1. ordered Mg<sub>0.5</sub>Zn<sub>0.5</sub>O (space group P4/nmm), (100) surface, film thickness 7.5 Å: r2SCAN+rVV10 surface electron affinity 3.6 eV
2. UTe4Br5 (space group P-1), (001) surface, ending in Br over Br and Br, from the bulk band edges: r2SCAN+rVV10 surface electron affinity 5.2 eV
3. VMg<sub>2</sub>BiO<sub>6</sub> (space group Cmcm), (110) surface, MgO termination above 2 O, from the bulk band edges: r2SCAN meta-GGA surface electron affinity 2.8 eV
4. ordered Cs<sub>0.5</sub>Rb<sub>0.5</sub>CdP (space group P-3m1), (11-20) surface, film thickness 4.4 Å: HSE06 hybrid DFT surface electron affinity 0.9 eV
5. K<sub>2</sub>CaZr(C<sub>2</sub>O<sub>4</sub>)<sub>4</sub>·8H<sub>2</sub>O (space group I-4), (100) surface, O termination above O (out of 3 O), C, a half-occupied layer of H, C, 2 O (out of 3 O), O, 2 H, 2 O and O, from the bulk band edges: HSE06 hybrid DFT surface electron affinity 3.4 eV
6. Ta<sub>2</sub>La<sub>2</sub>SrN<sub>6</sub> (space group I4/mmm), (001) surface, N termination above La, from the bulk band edges: r2SCAN meta-GGA surface electron affinity 2.7 eV
7. rubidium copper trichloride (space group C2/c), (110) surface, RbCl termination above Rb, from the bulk band edges: r2SCAN meta-GGA surface electron affinity 4.8 eV